Computed values

Compound & Symmetry & Functional & Result \\
\hline
rhombohedral Zr2GaN & R3m & r2SCAN & ρλ figure of merit along the worst transport axis 24.7 ×10⁻¹⁶ Ω m² \\
rhombohedral Sc6Mg3O & R-3m & r2SCAN & ρλ figure of merit along the worst transport axis 37.3 ×10⁻¹⁶ Ω m²; spin polarisation of the current -15 % \\
orthorhombic Rh2Ir & Immm & r2SCAN & ρλ figure of merit along the worst transport axis 4.78 ×10⁻¹⁶ Ω m² \\
hexagonal GaBi2 & P6/mmm & r²SCAN+rVV10 & ρλ figure of merit along the worst transport axis 10.3 ×10⁻¹⁶ Ω m² \\